Calculated properties

With r²SCAN, we obtain for ZnAl₂Te₄ (zinc aluminum telluride) (P4̄2m) a lowest optical phonon at the zone centre (negative if imaginary) of 63.83 cm⁻¹, a mean electronic relative permittivity of 7.316, a long-wavelength refractive index (mean over directions) of 2.705 and a birefringence (extraordinary less ordinary index) of 0.007.
With r²SCAN, we obtain for Fe7Al12 (P-1) a largest spin moment within a sphere of 2.40 μB.
Calculations on intermetallic HfIrPdZn (I4̄m2) with r²SCAN yield a permittivity at 633 nm (ε1) of 1.5 and a permittivity at 633 nm (ε2) of 19.
With r²SCAN, we obtain for LiPd₃Ge₂O₆ (C2/m) a contrast of the reflectance between polarisations at 633 nm of 12 points, a mean ε2 of the transitions between bands from 800 to 2500 nm of 4.6, a mean absorption of a small sphere in water from 700 to 1350 nm of 12.7 μm² per μm³ and a mean absorption of a small sphere in water from 400 to 700 nm of 28.4 μm² per μm³.
Calculations on intermetallic Mg₄Co₂In₅ (P2/m) with r²SCAN (remark: metallic, and in good metals electrons carry most of the heat) yield a bulk over shear modulus of 2.32, a longitudinal sound speed of 3.85 km/s, a transverse sound speed of 2.01 km/s, a mean sound speed of 2.25 km/s, a Debye temperature of 246 K and a minimum lattice thermal conductivity of 0.59 W/(m K).
With rMS-RPBEl, we obtain for Sr₂TeSe₂ (I4/mmm) (at 1 GPa) a volume of 31 Å³/atom.
Calculations on BiMnGeO₅ (C2/c) with r2SCAN+U yield an electron density of states mass of 3.7 m_e, an effective density of conduction states at 300 K of 1.8e+20 per cm³, a distance to the next conduction band of its spin of 1.11 eV, a hole mass of 7.3 m_e, a hole density of states mass of 5.9 m_e and an effective density of valence states at 300 K of 3.6e+20 per cm³.
Calculations on a neutral Ga-on-Bi antisite defect (Ga_Bi) in BiGaSnTe (bismuth gallium tin telluride) (R3m) (supercell size: 28 atoms, reference: pure elements) with HSE06+D3(BJ) (remark: doubtful: it includes the strain energy of another functional's geometry) yield a defect formation energy of 0.7 eV.
With r2SCAN+rVV10 and r2SCAN, we obtain for BiNbF₁₀ (bismuth niobium fluoride) (P1̄) a strongest infrared line of 680 cm-1, a strongest infrared line's intensity of 477 km/mol, a total infrared intensity of 2960 km/mol and a highest polar longitudinal frequency of 771 cm-1.
With PBEsol+DMFT at 600 K with a fixed double counting, we obtain for NbNiAs (niobium nickel arsenide) (Pnma) (double counting: fixed, bands: pbesol, kelvin: 600) a magnetic ions' share of the states at the poorer edge of the gap by DMFT, taken as 0 if there is no gap or a wide band sets it of 0.00 %.
With r2SCAN+rVV10 shifted to the HSE06 gap, we obtain for C₁₈H₁₆BrNO₂ (P1̄) an onset of direct absorption at 1 per μm of 3.74 eV, a calculated onset above band gap of 0.01 eV, an onset of direct absorption at 10 per μm of 4.13 eV, a direct absorption at 589 nm of 0.00 per μm and an efficiency of an ideal solar cell 0.5 μm thick by direct absorption of 0.4 %.
Calculations on Cs₄OCl₂ (C2/m) with r2SCAN+rVV10 yield a mean Bader basin volume (Cs) of 36.8 Å³, a mean Bader basin volume (O) of 19.4 Å³ and a mean Bader basin volume (Cl) of 36.8 Å³.